Q: What does r²SCAN give for ordered AgIn0.5Ga0.5S2 in I-4?
A: The G-modulus is 17.3 GPa, the Young's modulus (Y) is 47.5 GPa, the transverse contraction ratio is 0.37, the mass per unit volume is 4.76 g/cm3, the K is 63.2 GPa and the universal anisotropic index is 0.87.

Task: estimate the GGA-PBEsol result for ordered La2In2Se0.5S0.5 in C2/m.
Answer: Debye temperature (elastic) 259.5 K

Q: What does r2SCAN+U give for Zn3Mn2Si4O14 in C2/c?
A: The depth of the opposite-spin VBM below the overall VBM is 0.76 eV and the E_CBM(opposite spin) − E_CBM is 0.96 eV.

Q: What does HSE06 give for an Ag_Si center in diamond cubic silicon (remark: at or just beyond a band edge in HSE06)?
A: The (+2/+1) CTL above the VBM is -0.08 eV and the (+2/+1) CTL below the CBM is 1.22 eV.

Task: estimate the GGA-PBEsol result for Tl2BaSn2Te4 in C2/m (-1.5% [010] uniaxial strain) (remark: doubtful: the gap is so narrow that the bands may be crossed or inverted).
Answer: computed minimum direct energy gap 0.692 eV

Q: What does HSE12s give for LaRhGa in P4/nmm?
A: The density of states within about 0.2 eV of the Fermi energy is 0.637 states/eV per atom.

Q: What does PBEsol+U+SOC give for plutonium(III) oxysulfide (Pu2O2S) in P-3m1?
A: The total magnetic moment per atom is 1.84 μ_B/atom.

Task: estimate the HSE06 result for a La_Ba center in BaTe2F10 in C2/c.
Answer: (+1/−1) CTL above the VBM 4.52 eV and (+1/−1) CTL below the CBM 2.04 eV

Task: estimate the r2SCAN with HSE06 band edges result for a Fe_Mg center in Mg2GaSbN4 in Pmn2_1 (μ_i fixed by the host's decomposition phases).
Answer: ΔE_f(q = 0) with the Fermi energy at the VBM 1.45 eV

Q: What does vdW-DF2 give for Au2AgPd3In2 in C222?
A: The ΔE_f is -0.22 eV/atom.

Q: What does r2SCAN+rVV10 give for Tc3Tl2S2 in C2/m?
A: The current spin polarization (I_maj − I_min)/(I_maj + I_min) is -28 %, the square root of the Fermi-surface average of v_F² is 2.82 10⁵ m/s, the smallest principal value of the plasma frequency tensor is 1.08 eV, the ρ_0λ is 27.3 10⁻¹⁶ Ω m², the resistivity–mean free path product along the most favorable axis is 15.9 10⁻¹⁶ Ω m² and the product of bulk resistivity and mean free path along the least favourable axis is 91.5 10⁻¹⁶ Ω m².

Q: What does r²SCAN give for HgAs2O6 in P-31m?
A: The elongation of the Wulff shape is 1, the Wulff shape flatness is 1.13, the surface area fraction of the dominant form on the equilibrium crystal shape is 53 %, the area-averaged γ of the equilibrium crystal shape (ECS) is 0.66 J/m^2, the energy of formation for a particle 5 nanometres in size is -1.076 eV/atom and the equilibrium morphology sphericity is 0.93.

Task: estimate the r²SCAN result for VCrMn2 in Fm-3m.
Answer: spectral reflectance R(λ) at 450 nm 49 %, spectral reflectance R(λ) at 550 nm 51 %, spectral reflectance R(λ) at 633 nm 51 % and spectral reflectance R(λ) at 650 nm 51 %

Task: estimate the r2SCAN with HSE06 band edges result for a F_i center in cotunnite-type barium fluoride (in the growth regime where the defect forms most readily).
Answer: ΔE_f(q = +1) with the Fermi energy at the VBM 0.58 eV, ΔE_f(q = 0) with the Fermi energy at the VBM 1.57 eV and ΔE_f(q = -1) with the Fermi energy at the VBM 3.82 eV

Q: What does r2SCAN+rVV10 give for a-GeSiSe (atomic ratio Ge:Si:Se = 33:34:33) (remark: a learned potential made the glass)?
A: The ε_∞ is 12.1 and the static permittivity ε_s is 15.5.

Q: What does r²SCAN give for CuBe2GaS4 in I-42m?
A: The ΔE_f is -0.94 eV/atom.

Task: estimate the GGA-PBEsol result for GaAl2PBi2 in P3m1.
Answer: density of states within about 0.2 eV of the Fermi energy 0.096 states/eV per atom, Hill-averaged shear modulus G_H 24.17 GPa, Hill-averaged Young's modulus 62.38 GPa, C11 81.98 GPa, C12 35.07 GPa and C13 27.58 GPa

Task: estimate the r²SCAN result for NiRh4 in R-3m.
Answer: relative change in magnetic moment per unit volumetric strain, (dM/M)/(dV/V) 2.37 and K 261 GPa

Task: estimate the r²SCAN result for Mn5P4 in I4/m.
Answer: orbital-resolved DOS at E_F for Mn 3d (eV⁻¹ per Mn atom) 0.72 and orbital-resolved DOS at E_F for P 3p (eV⁻¹ per P atom) 0.27

Task: estimate the HSE06 + spin-orbit coupling result for the InP/In0.75Al0.25As0.6875P0.3125 heterojunction, (001) orientation, at the in-plane lattice constant of InP.
Answer: band offset CBM(In0.75Al0.25As0.6875P0.3125) − CBM(InP) 0.016 eV, band offset VBM(InP) − VBM(In0.75Al0.25As0.6875P0.3125) -0.230 eV, computed energy gap of InP 1.384 eV and computed energy gap of In0.75Al0.25As0.6875P0.3125 1.170 eV

Q: What does r²SCAN give for MnFeSb in F-43m?
A: The computed E_gap is 0.00 eV.

Q: What does r2SCAN with HSE06 band edges give for a N_O center in SrZr(PO4)2 in P-1 (Wyckoff site 2i, x = 0.19, y = 0.42, z = 0.97)?
A: The emission linewidth at 300 K for electron capture by the 0 charge state is 0.80 eV.

Task: estimate the r²SCAN result for the (0 0 1) ordered CdGeAs0.5P1.5 surface in C2 (top layer a half-occupied layer of As, then Cd).
Answer: bulk CBM minus lowest unoccupied surface-state energy 0.18 eV and average surface stress (f_xx + f_yy)/2 (positive in tension) 2.4 N/m

Q: What does r2SCAN + spin-orbit coupling give for BaSr2Te3 in P-3m1?
A: The thermopower of the undoped material at 900 K assuming DOS-proportional scattering is -270 μV K⁻¹.